Computed values

At the r²SCAN+D3(BJ) level, tetragonal Cu2VS4 (P-42m, no. 111) shows a cell volume of 141.4 Å³, a number of atoms in the cell of 7 and a volume per atom of 20.20 Å³.
At the r²SCAN level, orthorhombic La2NiCu3 (Pmm2, no. 25) shows a cell volume of 121.4 Å³ and a number of formula units Z of 1.
According to r²SCAN+rVV10, cubic Cs2TlGaCl6 (Fm-3m, no. 225) has a cell volume of 1226 Å³ and a number of atoms in the cell of 40.
At the SevenNet-l3i5+D3(BJ) (machine-learned potential) level, hexagonal Lu2O3 shows a cell volume of 62.17 Å³, a number of atoms in the cell of 5 and a volume per atom of 12.43 Å³.
At the r²SCAN level, tetragonal AlTaO4 (I4_1/a, no. 88) shows a cell volume of 229.7 Å³, a number of atoms in the cell of 24 and a volume per atom of 9.570 Å³.
At the r²SCAN level, cubic Ba4Nb6O19 (I23, no. 197) shows a cell volume (Z = 2) of 889.1 Å³.
At the r²SCAN+D4 level, orthorhombic RbAgO2 (Cmcm, no. 63) shows a cell volume of 330.5 Å³ and a number of formula units Z of 4.
According to SevenNet-l3i5 (machine-learned potential), HfZrTi2O8 (P-4m2) has a cell volume of 129.7 Å³, a number of atoms in the cell of 12 and a volume per atom of 10.81 Å³.
At the GGA-PBEsol level, tetragonal BaGa2 (I4_1/amd, no. 141) shows a cell volume (12 atoms) of 329.0 Å³.
At the GGA-PBEsol level, monoclinic Sn4Ge4TeSSe6 (Pm, no. 6) shows a cell volume of 390.4 Å³ and a number of atoms in the cell of 16.
According to r²SCAN, tetragonal TiCr2Pt9 (P4/mmm, no. 123) has a cell volume (12 atoms) of 178.8 Å³.
According to r²SCAN+D3(BJ), cubic Kr (Fm-3m, no. 225) has a cell volume (4 atoms) of 185.3 Å³.
At the r²SCAN+U+rVV10 level, monoclinic MnIrCl6 (C2, no. 5) shows a cell volume of 366.2 Å³ and a number of atoms in the cell of 16.
According to GGA-PBE, hexagonal RuAg (P-6m2, no. 187) has a cell volume of 31.57 Å³ and a number of formula units Z of 1.
At the PET-OMAD-S+D3(BJ) (machine-learned potential) level, monoclinic ordered Bi4Te0.5Se2.5 (P2/m, no. 10) shows a cell volume (14 atoms) of 400.6 Å³ and a volume per atom of 28.62 Å³.
According to r²SCAN, tetragonal Cs2AgAuCl6 (I4/mmm, no. 139) has a cell volume (20 atoms) of 594.5 Å³.
At the r²SCAN level, trigonal RbHf2N3 (P-3m1, no. 164) shows a cell volume (6 atoms) of 86.70 Å³ and a volume per atom of 14.45 Å³.
At the GGA-PBE level, tetragonal CsFeO2 (I-42d, no. 122) shows a cell volume (16 atoms) of 299.5 Å³ and a volume per atom of 18.72 Å³.
At the r²SCAN level, cubic ZrCoNiGa (F-43m, no. 216) shows a cell volume (16 atoms) of 225.3 Å³.
According to SOGGA, tetragonal Sr2ScTaO6 (P4/mmm, no. 123) has a cell volume (Z = 1) of 131.6 Å³.
According to optB88-vdW, tetragonal LiAg3I4 (I-42m, no. 121) has a cell volume (Z = 2) of 576.2 Å³ and a volume per atom of 36.01 Å³.
At the PET-OMat-S (machine-learned potential) level, tetragonal CuHf2Sb3 (P-4m2, no. 115) shows a cell volume (6 atoms) of 131.3 Å³.
At the N12 level, monoclinic Ir2SbAsSe2 (P2_1, no. 4) shows a cell volume (12 atoms) of 221.0 Å³.
At the r²SCAN level, rhombohedral Hf3N4 (R-3m, no. 166) shows a cell volume (hexagonal axes, Z = 3) of 251.9 Å³ and a volume per atom of 12.00 Å³.
According to mBEEF, trigonal MgLaNi2Sb2 (P-3m1, no. 164) has a cell volume of 118.4 Å³ and a number of formula units Z of 1.
According to SevenNet-0 (machine-learned potential), tetragonal K2Ti2F4Br3Cl (I4mm, no. 107) has a cell volume (24 atoms) of 557.1 Å³.
According to MS0, trigonal Ba3OTe2 (P-3m1, no. 164) has a cell volume (Z = 1) of 210.3 Å³.
According to MACE-MPA-0 (machine-learned potential), tetragonal Ti3WIr2 (P4/mmm, no. 123) has a cell volume (Z = 1) of 91.76 Å³.
At the PET-OMat-S (machine-learned potential) level, orthorhombic ordered InAs0.5P0.5 (Pmc2_1, no. 26) shows a cell volume (8 atoms) of 224.2 Å³ and a volume per atom of 28.02 Å³.
According to r²SCAN, ThAgSbO (P4/nmm) has a cell volume (8 atoms) of 164.7 Å³.
According to r²SCAN+rVV10, HgPt2I6 (P21/c) has a cell volume of 664.7 Å³ and a number of atoms in the cell of 18.
At the r²SCAN level, orthorhombic MgSc6Ir5 (Immm, no. 71) shows a cell volume of 411.1 Å³ and a number of formula units Z of 2.